First-principles data

When Al$_4$NiLaGe$_2$ in R-3m is calculated with r²SCAN, the electrical resistivity of a square nanowire 8 nm wide at 300 K (r2SCAN) is 41.7 μΩ-cm. We ran r²SCAN on Si$_7$As in P-43m and found that its electrical resistivity of a square nanowire 8 nm wide at 300 K (r2SCAN) is 53.0 μΩ-cm. When Sc$_2$PS in R-3m is calculated with r²SCAN, the electrical resistivity of a square nanowire 8 nm wide at 300 K (r2SCAN) is 31.5 μΩ-cm. When YCaTe$_2$ in P4/mmm is calculated with r²SCAN, the electrical resistivity of a square nanowire 8 nm wide at 300 K (r2SCAN) is 41.3 μΩ-cm. We ran r²SCAN on CuSe (copper(II) selenide) in F-43m and found that its electrical resistivity of a square nanowire 8 nm wide at 300 K (r2SCAN) is 28.5 μΩ-cm. We ran r²SCAN on LaPo (lanthanum polonide) in Fm-3m and found that its electrical resistivity of a square nanowire 8 nm wide at 300 K (r2SCAN) is 55.6 μΩ-cm. We ran r²SCAN on HfSiSe (hafnium silicon selenide) in P4/nmm and found that its electrical resistivity of a square nanowire 8 nm wide at 300 K (r2SCAN) is 35.8 μΩ-cm. When Os$_2$YbP$_2$ in I4/mmm is calculated with r²SCAN, the electrical resistivity of a square nanowire 8 nm wide at 300 K (r2SCAN) is 18.5 μΩ-cm. We ran r²SCAN on Pd$_5$ScH$_2$ in Cmmm and found that its electrical resistivity of a square nanowire 8 nm wide at 300 K (r2SCAN) is 38.4 μΩ-cm. When Heusler AlHfNi$_2$ is calculated with r²SCAN, the electrical resistivity of a square nanowire 8 nm wide at 300 K (r2SCAN) is 42.5 μΩ-cm. When IrTe$_2$ (iridium ditelluride) in C2/m is calculated with r²SCAN, the electrical resistivity of a square nanowire 8 nm wide at 300 K (r2SCAN) is 62.3 μΩ-cm. When rock-salt yttrium antimonide is calculated with r²SCAN, the electrical resistivity of a square nanowire 8 nm wide at 300 K (r2SCAN) is 94.3 μΩ-cm.